Simulation summary

1. UCs2Br6 (Fm-3m, cubic), Gd_U center, site fraction 1/4: HSE06 (remark: doubtful: it includes the strain energy of another functional's geometry) substitution energy -3.14 eV
2. Ruddlesden-Popper SnBa2O4 (I4/mmm, tetragonal), Si_O center (next to 1 Sn), site fraction 1/20: PBEsol substitution energy 7.80 eV